Simulation summary

formula	symmetry	case	theory	result
Ni2AuIn (10-10)	No. 183	14.6 Å slab	r2SCAN	⟨dNN⟩ 2.520 Å; extent of the slab's atomic coordinates along the surface normal 13.14 Å; min. internuclear distance 2.392 Å
BeZnS2 (010)	No. 26	18.8 Å slab	HSE06	⟨dNN⟩ 2.163 Å; extent of the slab's atomic coordinates along the surface normal 16.91 Å; min. internuclear distance 2.101 Å
SrPd2Al3	No. 191	at the lattice parameters of SrCu2Al3	r2SCAN	⟨dNN⟩ 2.689 Å; mean bond length between the Pd site and its 6 nearest neighbours 2.592 Å